C3 N2 Nb2 Ti3 (R-3m) by linear response in PBEsol → electron-phonon coupling constant λ 0.62